Cr at the In position in InCa3P3 (Pnma) was studied in r²SCAN with HSE06 band edges, where its E_ZPL (electron capture, initial charge 0) equals 0.85 eV, its Franck–Condon relaxation energy on electron trapping by the 0 charge state equals 0.35 eV, its average phonon energy for electron capture in charge state 0 equals 32 meV, its lower bound on the electron–phonon coupling strength (Huang–Rhys S) for electron capture at defect charge 0 equals 10.9, its classical energy barrier to non-radiative electron capture by the defect in charge state 0 equals 0.18 eV and its photoluminescence peak energy for radiative recombination of a conduction-band electron with the defect in charge state 0 equals 0.50 eV.